Simulation summary

monoclinic C6H5O3N (P21/m) by r2SCAN+rVV10 => electron effective mass at 9° from [101] 1.3 m_e, effective mass of electrons along the crystallographic b axis 2.6 m_e, electron effective mass along [10−1] 8.0 m_e
orthorhombic NaH2PO4·2H2O (P212121) by r²SCAN => me* along a 0.52 m_e, effective mass of electrons along the crystallographic b axis 0.54 m_e, electron effective mass along c 0.55 m_e
VSbS4 (C2/m) by r2SCAN+rVV10 => effective mass of electrons along the crystallographic b axis 0.40 m_e, electron effective mass at 28° from [101] 1.6 m_e
orthorhombic Rb2P3 (Fmmm) by r2SCAN+rVV10 => electron effective mass along c 0.32 m_e, effective mass of electrons along the crystallographic b axis 0.98 m_e, me* along a 1.4 m_e
triclinic CsMo(AsO4)2 (P-1) by r2SCAN+U => me* at 8° from b 2.3 m_e, effective electron mass at 8° to the a* axis 9.7 m_e
orthorhombic C22H14Br2N2 (Pnc2) by r2SCAN+rVV10 => me* along a 4.8 m_e
rhombohedral CaLaAsSe (R3m) by r2SCAN+rVV10 => in-plane (ab) electron effective mass 0.37 m_e, electron effective mass along c 0.35 m_e
monoclinic BaCa2VF8 (P2/m) by r2SCAN+U => electron effective mass at 7° from the normal to the ab plane 0.54 m_e, effective mass of electrons along the crystallographic b axis 0.59 m_e, effective mass of electrons at an angle of 7° to the crystallographic a axis 0.64 m_e
triclinic BiZn2VO6 (P-1) by r²SCAN => me* at 11° from b 2.1 m_e, effective electron mass at 5° to the a* axis 7.0 m_e, electron effective mass at 11° from the normal to the ab plane 12 m_e
FeInTeO6 (P42nm) by r2SCAN+U => in-plane (ab) electron effective mass 1.8 m_e, electron effective mass along c 1.3 m_e
monoclinic K2CaCd2S4 (C2/m) by r2SCAN+rVV10 => effective mass of electrons along the crystallographic b axis 0.28 m_e, me* along a 0.30 m_e, effective mass of electrons along the ab-plane normal 0.39 m_e
tetragonal Li2ZnAt4 (I-42m) by r2SCAN+rVV10 => in-plane (ab) electron effective mass 0.25 m_e, electron effective mass along c 0.33 m_e
GaZrBr7 (Pc) by r2SCAN+rVV10 => effective mass of electrons along the crystallographic b axis 2.2 m_e, electron effective mass at 26° from [101] 9.2 m_e, electron effective mass at 17° from [10−1] 26 m_e
Na3LiZr2O6 (C2/m) by r²SCAN => effective mass of electrons along the crystallographic b axis 1.0 m_e, effective electron mass at 12° to the a* axis 1.2 m_e, electron effective mass along a direction 12° from [001] 2.0 m_e
triclinic K4TiO4 (P-1) by r²SCAN => effective electron mass at 28° to the a* axis 0.57 m_e, me* at 23° from b 0.64 m_e, electron effective mass at 7° from [101] 0.71 m_e
monoclinic Tl2CaBr8 (C2/m) by r2SCAN+rVV10 => effective electron mass at 2° to the a* axis 0.28 m_e, effective mass of electrons along the crystallographic b axis 0.45 m_e, electron effective mass along a direction 2° from [001] 0.77 m_e
SrAlB3O6F2 (P21/c) by r²SCAN => electron effective mass along a direction 10° from [001] 0.48 m_e, effective mass of electrons along the crystallographic b axis 0.62 m_e, effective electron mass at 10° to the a* axis 0.69 m_e
monoclinic Li2SO4·H2O (P21) by r²SCAN => effective mass of electrons along the crystallographic b axis 0.60 m_e, electron effective mass at 15° from [10−1] 0.62 m_e, electron effective mass at 8° from [101] 0.65 m_e
(H3O)Ga(H5O2)F5·2H2O (Pc) by r2SCAN+rVV10 => effective mass of electrons along the crystallographic b axis 0.53 m_e, effective mass of electrons at an angle of 23° to the crystallographic a axis 0.57 m_e, electron effective mass at 7° from [101] 0.59 m_e
monoclinic Na3Np2SbTe6 (C2/m) by r2SCAN+rVV10 => effective mass of electrons along the crystallographic b axis 0.81 m_e, effective electron mass at 7° to the a* axis 0.86 m_e, electron effective mass along a direction 7° from [001] 1.2 m_e
tetragonal Ag2TiSiO5 (P4/nmm) by r²SCAN => in-plane (ab) electron effective mass 0.57 m_e, electron effective mass along c 0.54 m_e
orthorhombic Nb3O7Cl (Pnma) by r²SCAN => electron effective mass along c 0.43 m_e, effective mass of electrons along the crystallographic b axis 0.90 m_e, me* along a 2.5 m_e
orthorhombic CsNaPtAs2 (Cmcm) by r2SCAN+rVV10 => me* along a 0.41 m_e, electron effective mass along c 2.1 m_e, effective mass of electrons along the crystallographic b axis 5.1 m_e
bayerite (aluminium hydroxide) by r2SCAN+rVV10 => electron effective mass at 17° from [101] 0.44 m_e, me* perpendicular to that axis 0.46 m_e